With r²SCAN+rVV10, we obtain for Th4GeAsS2 (space group P2/m) an interband contribution to ε_2 at 3 eV of 6.5 and an interband contribution to ε_2 at 5 eV of 7.6.
Calculations on GaPd2Tb (space group Pnma, orthorhombic) with DFT (r2SCAN) yield an interband contribution to ε_2 at 3 eV of 12 and an interband contribution to ε_2 at 5 eV of 5.6.
With r²SCAN+rVV10, we obtain for Sc2La3Se7 (space group C2/m, monoclinic) an interband contribution to ε_2 at 0.5 eV of 4.5, an interband contribution to ε_2 at 0.75 eV of 5.4, an interband contribution to ε_2 at 1 eV of 4.7, an interband contribution to ε_2 at 1.25 eV of 2.3, an interband contribution to ε_2 at 1.5 eV of 0.70 and an interband contribution to ε_2 at 2 eV of 0.50.
Calculations on MgHf5Zn6 (space group Immm) with DFT (r2SCAN) yield an interband contribution to ε_2 at 0.5 eV of 37, an interband contribution to ε_2 at 0.75 eV of 40, an interband contribution to ε_2 at 1 eV of 33, an interband contribution to ε_2 at 1.25 eV of 28, an interband contribution to ε_2 at 1.5 eV of 28 and an interband contribution to ε_2 at 2 eV of 23.
With DFT (r2SCAN), we obtain for Lu2OsPd (space group P4/mmm) an interband contribution to ε_2 at 0.5 eV of 61, an interband contribution to ε_2 at 0.75 eV of 44, an interband contribution to ε_2 at 1 eV of 36, an interband contribution to ε_2 at 1.25 eV of 20, an interband contribution to ε_2 at 1.5 eV of 18 and an interband contribution to ε_2 at 2 eV of 19.
Calculations on Zn5Pd5Y2 (space group Pmmm, orthorhombic) with DFT (r2SCAN) yield an interband contribution to ε_2 at 3 eV of 8.8 and an interband contribution to ε_2 at 5 eV of 5.9.
Calculations on Sn5Cu6Yb3 (space group Immm, orthorhombic) with DFT (r2SCAN) yield an interband contribution to ε_2 at 3 eV of 13 and an interband contribution to ε_2 at 5 eV of 7.3.
With DFT (r2SCAN), we obtain for PuB2 (space group P6/mmm, hexagonal) an interband contribution to ε_2 at 3 eV of 14 and an interband contribution to ε_2 at 5 eV of 7.5.
Calculations on Cu5Pt2Pd (space group I4/mmm, tetragonal) with DFT (r2SCAN) yield an interband contribution to ε_2 at 3 eV of 9.3 and an interband contribution to ε_2 at 5 eV of 4.8.
Calculations on WV6Ge (space group Pm-3, cubic) with DFT (r2SCAN) yield an interband contribution to ε_2 at 0.5 eV of 119, an interband contribution to ε_2 at 0.75 eV of 118, an interband contribution to ε_2 at 1 eV of 72, an interband contribution to ε_2 at 1.25 eV of 52, an interband contribution to ε_2 at 1.5 eV of 35 and an interband contribution to ε_2 at 2 eV of 29.
With DFT (r2SCAN), we obtain for AlPdSc (space group Pnma, orthorhombic) an interband contribution to ε_2 at 3 eV of 8.4 and an interband contribution to ε_2 at 5 eV of 9.1.
Calculations on Sn2NbTa4 (space group R-3m, rhombohedral) with DFT (r2SCAN) yield an interband contribution to ε_2 at 0.5 eV of 58, an interband contribution to ε_2 at 0.75 eV of 47, an interband contribution to ε_2 at 1 eV of 39, an interband contribution to ε_2 at 1.25 eV of 32, an interband contribution to ε_2 at 1.5 eV of 26 and an interband contribution to ε_2 at 2 eV of 21.
Calculations on InPdLi2 (space group F-43m, cubic) with DFT (r2SCAN) yield an interband contribution to ε_2 at 3 eV of 4.2 and an interband contribution to ε_2 at 5 eV of 6.1.
With DFT (r2SCAN), we obtain for LaPd3Zn2 (space group P6/mmm) an interband contribution to ε_2 at 0.5 eV of 63, an interband contribution to ε_2 at 0.75 eV of 50, an interband contribution to ε_2 at 1 eV of 28, an interband contribution to ε_2 at 1.25 eV of 24, an interband contribution to ε_2 at 1.5 eV of 23 and an interband contribution to ε_2 at 2 eV of 15.
With DFT (r2SCAN), we obtain for Al4Ag5Ca2 (space group Fmmm, orthorhombic) an interband contribution to ε_2 at 3 eV of 8.3 and an interband contribution to ε_2 at 5 eV of 4.2.
Calculations on Pb3Au2Ca3 (space group P-62m, hexagonal) with DFT (r2SCAN) yield an interband contribution to ε_2 at 0.5 eV of 41, an interband contribution to ε_2 at 0.75 eV of 28, an interband contribution to ε_2 at 1 eV of 44, an interband contribution to ε_2 at 1.25 eV of 38, an interband contribution to ε_2 at 1.5 eV of 30 and an interband contribution to ε_2 at 2 eV of 15.
Calculations on YLaTe2 (space group R-3m, rhombohedral) with r²SCAN+rVV10 yield an interband contribution to ε_2 at 0.5 eV of 8.6, an interband contribution to ε_2 at 0.75 eV of 3.0, an interband contribution to ε_2 at 1 eV of 2.4, an interband contribution to ε_2 at 1.25 eV of 2.3, an interband contribution to ε_2 at 1.5 eV of 2.8 and an interband contribution to ε_2 at 2 eV of 3.3.
Calculations on BiIn6 (space group R-3, rhombohedral) with DFT (r2SCAN) yield an interband contribution to ε_2 at 0.5 eV of 124, an interband contribution to ε_2 at 0.75 eV of 73, an interband contribution to ε_2 at 1 eV of 51, an interband contribution to ε_2 at 1.25 eV of 52, an interband contribution to ε_2 at 1.5 eV of 38 and an interband contribution to ε_2 at 2 eV of 19.
With DFT (r2SCAN), we obtain for HfGe2 (space group Cmcm, orthorhombic) an interband contribution to ε_2 at 0.5 eV of 49, an interband contribution to ε_2 at 0.75 eV of 39, an interband contribution to ε_2 at 1 eV of 34, an interband contribution to ε_2 at 1.25 eV of 32, an interband contribution to ε_2 at 1.5 eV of 30 and an interband contribution to ε_2 at 2 eV of 27.
Calculations on Co4MgSc5 (space group P4/mmm, tetragonal) with DFT (r2SCAN) yield an interband contribution to ε_2 at 3 eV of 15 and an interband contribution to ε_2 at 5 eV of 9.0.
Calculations on Sn3Rh2 (space group P6_3/mmc, hexagonal) with DFT (r2SCAN) yield an interband contribution to ε_2 at 3 eV of 15 and an interband contribution to ε_2 at 5 eV of 9.3.
Calculations on SnInPd2Sr (space group P4/nmm, tetragonal) with DFT (r2SCAN) yield an interband contribution to ε_2 at 0.5 eV of 78, an interband contribution to ε_2 at 0.75 eV of 46, an interband contribution to ε_2 at 1 eV of 26, an interband contribution to ε_2 at 1.25 eV of 21, an interband contribution to ε_2 at 1.5 eV of 14 and an interband contribution to ε_2 at 2 eV of 7.1.
With DFT (r2SCAN), we obtain for GaCaSr2 (space group P4/mmm, tetragonal) an interband contribution to ε_2 at 0.5 eV of 77, an interband contribution to ε_2 at 0.75 eV of 64, an interband contribution to ε_2 at 1 eV of 27, an interband contribution to ε_2 at 1.25 eV of 15, an interband contribution to ε_2 at 1.5 eV of 11 and an interband contribution to ε_2 at 2 eV of 4.7.
With DFT (r2SCAN), we obtain for Zn2Au3Pd7 (space group Fmmm, orthorhombic) an interband contribution to ε_2 at 3 eV of 11 and an interband contribution to ε_2 at 5 eV of 5.2.
With DFT (r2SCAN), we obtain for AlNi4La2Si (space group P-3m1, trigonal) an interband contribution to ε_2 at 3 eV of 11 and an interband contribution to ε_2 at 5 eV of 6.9.
With DFT (r2SCAN), we obtain for Ni2Sr2As2N (space group C2/m, monoclinic) an interband contribution to ε_2 at 0.5 eV of 56, an interband contribution to ε_2 at 0.75 eV of 26, an interband contribution to ε_2 at 1 eV of 25, an interband contribution to ε_2 at 1.25 eV of 16, an interband contribution to ε_2 at 1.5 eV of 11 and an interband contribution to ε_2 at 2 eV of 5.5.
With DFT (r2SCAN), we obtain for Ta3SbS8 (space group P6_3mc, hexagonal) an interband contribution to ε_2 at 0.5 eV of 14, an interband contribution to ε_2 at 0.75 eV of 8.8, an interband contribution to ε_2 at 1 eV of 3.0, an interband contribution to ε_2 at 1.25 eV of 4.2, an interband contribution to ε_2 at 1.5 eV of 7.8 and an interband contribution to ε_2 at 2 eV of 11.
With DFT (r2SCAN), we obtain for Sc2PTe (space group R-3m, rhombohedral) an interband contribution to ε_2 at 0.5 eV of 3.5, an interband contribution to ε_2 at 0.75 eV of 3.4, an interband contribution to ε_2 at 1 eV of 2.4, an interband contribution to ε_2 at 1.25 eV of 3.9, an interband contribution to ε_2 at 1.5 eV of 6.3 and an interband contribution to ε_2 at 2 eV of 9.8.
With DFT (r2SCAN), we obtain for ZnAuHf (space group P6_3/mmc, hexagonal) an interband contribution to ε_2 at 0.5 eV of 34, an interband contribution to ε_2 at 0.75 eV of 25, an interband contribution to ε_2 at 1 eV of 21, an interband contribution to ε_2 at 1.25 eV of 19, an interband contribution to ε_2 at 1.5 eV of 18 and an interband contribution to ε_2 at 2 eV of 21.
With DFT (r2SCAN), we obtain for LaAg4Au (space group F-43m) an interband contribution to ε_2 at 3 eV of 7.9 and an interband contribution to ε_2 at 5 eV of 5.6.
With DFT (r2SCAN), we obtain for AuPtHf (space group P4/nmm, tetragonal) an interband contribution to ε_2 at 3 eV of 18 and an interband contribution to ε_2 at 5 eV of 16.
Calculations on Hf4SiC2 (space group Cmcm, orthorhombic) with DFT (r2SCAN) yield an interband contribution to ε_2 at 0.5 eV of 43, an interband contribution to ε_2 at 0.75 eV of 23, an interband contribution to ε_2 at 1 eV of 23, an interband contribution to ε_2 at 1.25 eV of 23, an interband contribution to ε_2 at 1.5 eV of 17 and an interband contribution to ε_2 at 2 eV of 12.